r2SCAN predicts that GaCu2Zr2 (space group P4/mbm) has a N(EF) of 0.64 per eV per atom.